First-principles data

| formula | space group | functional | result |
|---|---|---|---|
| Sc₂HfTl | #123 | r²SCAN | unit cell volume 92.25 Å³; number of atoms in the cell 4 |
| Ca3Ga(BO3)3 | R-3 | r²SCAN | unit cell volume (hexagonal axes) 1008 Å³; number of formula units Z 6 |